Within r2SCAN+rVV10, Ti<sub>2</sub>InN(0001) [P6<sub>3</sub>/mmc] on KLaTe<sub>2</sub>(0001) [R-3m] (remark: this method failed a lab check: work of separation) is found to have a work of separation of 0.274 J/m².

Al(111) on AlF3(10−10) (rhombohedral trifluoride structure) was studied in r2SCAN+rVV10 (remark: this method failed a lab check: a work of adhesion's change between two substrates), where its work of separation equals 0.160 J/m², its work of adhesion (at most twice the metal's surface energy) equals 0.161 J/m² and its contact angle equals 148 degrees.

Within r2SCAN+rVV10, Pnma SnSe(100) on F-43m ZnTe(110) is found to have a work of separation of 0.24 J/m², a shortest distance across of 3.60 Å and an interface dipole of -0.06 eV.

HfMo<sub>2</sub>(100) [Fd-3m] on ScAs(100) [Fm-3m] was studied in r2SCAN+rVV10, where its work of separation equals 2.85 J/m², its shortest distance across equals 2.67 Å and its contact potential equals -0.53 eV.

CsICl<sub>2</sub>(01-12) [R-3m] on AgScO<sub>2</sub>(0001) [R-3m] was studied in r2SCAN+rVV10, where its work of separation equals 0.61 J/m², its shortest distance across equals 2.41 Å and its interface dipole equals 1.53 eV.

CaPdF<sub>6</sub>(01-12) [R-3] on TiO<sub>2</sub>(101) [I4<sub>1</sub>/amd] was studied in r2SCAN+rVV10, where its work of separation equals 0.650 J/m², its shortest distance across equals 2.19 Å and its interface dipole equals 0.668 eV.

TiAlN<sub>2</sub>(001) [P4/mmm] [rock salt (100)] on RhTe(10-10) [P6<sub>3</sub>/mmc] was studied in r2SCAN+rVV10, where its work of separation equals 1.41 J/m², its shortest distance across equals 2.28 Å and its contact potential equals -3.09 eV.

MgO(100) [Fm-3m] on PbTiO<sub>3</sub>(100) [Pm-3m] was studied in r2SCAN+rVV10, where its work of separation equals 1.20 J/m², its shortest distance across equals 1.98 Å and its interface dipole equals -0.956 eV.